r²SCAN+rVV10 gives Cs₂TeBr (Cmcm, #63) a hull distance of 128 meV atom⁻¹, a cohesive energy of 2.84 eV per atom, an electronic density of states at the Fermi level N(E_F) of 0.09 per eV per atom, a bare Sommerfeld coefficient of 0.80 mJ/(mol K²), a mass per unit volume of 3.87 g/cc and a formation energy with SOC of -1.451 eV per atom.

r²SCAN gives CoRu3Ga4 (P4/mmm) a hull distance of 43 meV atom⁻¹, a cohesive energy of 4.66 eV per atom, an electronic density of states at the Fermi level N(E_F) of 0.75 per eV per atom, a bare Sommerfeld coefficient of 14.08 mJ/(mol K²) and a mass per unit volume of 10.17 g/cc.

r²SCAN gives Mg₄ZrTa₃N₈ (magnesium zirconium tantalum nitride) (R3̄m, #166) a hull distance of 85 meV atom⁻¹, a cohesive energy of 6.01 eV per atom, an electronic density of states at the Fermi level N(E_F) of 0.23 per eV per atom, a bare Sommerfeld coefficient of 8.5 mJ/(mol K²), a mass per unit volume of 8.24 g/cc and a formation energy with SOC of -1.340 eV per atom.

a learned potential, harmonic, on a structure that the potential relaxed and DFT didn't gives Be₃₁FeO₃₂ (beryllium iron oxide) (Fmm2, #42) an upper edge divided by lower edge of the lowest-frequency gap in the phonon spectrum computed with a machine-learning force field (1 without a gap) of 1, a ZPE (MLIP) of 115.1 meV atom⁻¹ and a vibrational contribution to the entropy at T = 298 K (ML potential) of 486 J/(mol K).